Computed values

Zr2PtAl3 in Cmmm by r²SCAN+SOC -> unit cell volume 210.6 Å³, number of atoms in the cell 12
K₂MgSiS₄ in I4̄2m by GGA-PBEsol -> unit cell volume 364.6 Å³, number of atoms in the cell 16
Al₄InGaN₂ (aluminum indium gallium nitride) in P6̄m2 by HSE -> unit cell volume 109.0 Å³, number of formula units Z 1
As₂Sb₂SeTe₅ in R3m by SevenNet-0+D3(BJ) (machine-learned potential) -> unit cell volume (hexagonal axes) 850.3 Å³, number of formula units Z 3